Calculated properties

- ferberite (iron(II) tungstate) (space group P2/c), u: Fe 1: r2SCAN+U with 1 eV on Fe OER overpotential 0.89 V, ΔG_O* − ΔG_OH* 2.12 eV, OH adsorption free energy 0.51 eV